First-principles data

1. amorphous B55H45 at 1.864 g/cm³: r²SCAN with HSE06's shift (remark: a learned potential made the glass; this method failed a lab check: refractive index) refractive index at 633 nm 2.556
2. C11H8N2S [P21]: r²SCAN+rVV10 elastic constant (C11) 20.8 GPa, elastic constant (C12) 8.3 GPa, elastic constant (C13) 7.9 GPa, elastic constant (C22) 16.0 GPa, elastic constant (C23) 7.6 GPa, elastic constant (C33) 17.1 GPa
3. BiCuTe2 [Pnma], neutral Te vacancy: r²SCAN+rVV10 change of the net moment by a vacancy 0.00 μB
4. α-quartz GeO2, K(i) migration, singly positive: CCSD(T) embedded in RPA+ (remark: this method missed its lab check) migration barrier (along [0 0 1]) 0.25 eV